First-principles data

r2SCAN meta-GGA gives Zr2InC MAX phase (#194) a plasma energy ħω_p (r2SCAN) of 3.84 eV, a 300 K resistivity of 8-nm-wide square nanowires calculated with the r²SCAN functional of 21.4 μΩ cm, a r2SCAN electron-phonon resistivity at 77 K in the Ziman approximation of 2.02 μΩ cm, a r2SCAN Drude scattering time τ at 300 K of 21.8 fs, a temperature coefficient of resistivity (TCR) due to electron-phonon scattering at 300 K, calculated with r2SCAN of 0.393 % per K and a ratio of the resistivity along the least conductive direction to that along the most conductive of 5.70.